Computed values

rhombohedral Sn₂SeS (space group R3m) by r2SCAN+rVV10 => unit-cell volume (hexagonal axes) 328.6 Å³, number of formula units Z 3, volume per atom 27.38 Å³
cubic Ta₃ZrC₄ (space group Pm-3m) by MS2 => unit-cell volume (8 atoms) 91.16 Å³
TlAlSi2Te6 (space group P1) by HSEsol => unit cell volume (Z = 1) 325.9 Å³, volume per atom 32.59 Å³
orthorhombic CoV₅ (space group Cmmm) by vdW-DF3-opt1 => cell volume 147.8 Å³, number of formula units Z 2, volume per atom 12.32 Å³
orthorhombic La₃N₂Br₃ (space group Cmcm) by GGA-PBE => unit cell volume (Z = 4) 846.4 Å³
FeB-type titanium monosilicide (space group Pnma) by r2SCAN0 => volume of the conventional unit cell (8 atoms) 115.4 Å³
Sr2Pd4ZnIn3 (space group P-4m2) by r²SCAN => unit cell volume (Z = 1) 227.1 Å³
tetragonal ordered PtGe₀.₅Si₀.₅ (space group P4/mmm) by PET-OMat-S (machine-learned potential) => unit cell volume 63.02 Å³, number of atoms in the cell 4
monoclinic silver fluoride (space group P2₁/m) by r²SCAN => unit-cell volume (Z = 2) 57.36 Å³
O3-lithium cobalt oxide by PBE0 => unit cell volume (hexagonal axes) 94.80 Å³, number of atoms in the cell 12
monoclinic RhLi₂F₇ (space group C2/c) by r²SCAN => unit-cell volume 523.6 Å³, number of atoms in the cell 40
BiVO4 (space group P-4m2) by GGA-PBE => unit-cell volume 74.10 Å³, number of atoms in the cell 6